Calculated properties

monoclinic wolframite-type WCuO4, (010) face, 11.0 Å slab | r²SCAN (remark: not the ground state; doubtful: two programs disagree under PBEsol) | net magnetic moment μ: 0.17 μB per atom
CoKO2 (P4/nmm, No. 129) | HSE06 | net magnetic moment μ: 0.00 μB per atom